| crystal | symmetry | case | functional | result |
|---|---|---|---|---|
| tetragonal Sc<sub>4</sub>BiTe<sub>2</sub>Se | I4/mmm | - | SOGGA | density of states within about 0.2 eV of the Fermi level 0.523 states/eV per atom |
| HfTiZnGa | I-4m2 | (100) surface, 4.1 Å film | r2SCAN+SOC | density of states within about 0.2 eV of the Fermi level 1.834 states/eV per atom |
| MgRhPdZn | F-43m | - | rSCAN | density of states within about 0.2 eV of the Fermi level 0.292 states/eV per atom; mean Fermi velocity 6.946 10⁵ m/s |
| tetragonal MgCd | P4/mmm | on the lattice of PdCd | HSE03+SOC | density of states within about 0.2 eV of the Fermi level 0.258 states/eV per atom |